[hybrid DFT (HSE06)] MoWB (P4/mbm, #127): cell volume = 144.9 Å³, number of atoms in the cell = 12, volume per atom = 12.08 Å³
[SevenNet-l3i5 (machine-learned potential)] InGaTeSe (Ima2): cell volume = 472.0 Å³, number of formula units Z = 4
[DFT (r2SCAN)] Ru16AuSi15 (Fm-3m, #225): cell volume (Z = 4) = 1610 Å³
[DFT (r2SCAN)] MnCo2 (Cmmm, #65): cell volume (Z = 4) = 139.7 Å³, volume per atom = 11.64 Å³